First-principles data

[r2SCAN] ZrCo5Rh4 (P4/m): net moment per formula unit = 12.08 μB
[r2SCAN] TaMnB3 (Cmcm, orthorhombic): net moment per formula unit = 0.00 μB
[HSE06] rubidium tellurite (Rb2TeO3) (P-3m1, trigonal): net moment per formula unit = 0.00 μB
[r2SCAN+rVV10] CuCdSi3As5 (Pca2_1, orthorhombic): net moment per formula unit = 0.00 μB
[r2SCAN] LuFe4B (P6/mmm, hexagonal): net moment per formula unit = 8.39 μB
[optB88-vdW] Pd2TiIn (Fm-3m, cubic): net moment per formula unit = 0.00 μB
[r2SCAN+rVV10] NaZn2AlS4 (I-42m): net moment per formula unit = 0.00 μB
[r2SCAN] HoInSe2 (R-3m, rhombohedral) (remark: another spin order may be lower): net moment per formula unit = 3.96 μB